Calculated properties

DFT-r2SCAN predicts that Cu₂HgSiSe₂S₂ (C2, #5) has a stiffness coefficient c11 of 108 GPa, a stiffness coefficient c12 of 61.5 GPa, a stiffness coefficient c13 of 47.5 GPa, a stiffness coefficient c22 of 98.4 GPa, a stiffness coefficient c23 of 62.2 GPa and a stiffness coefficient c33 of 107 GPa.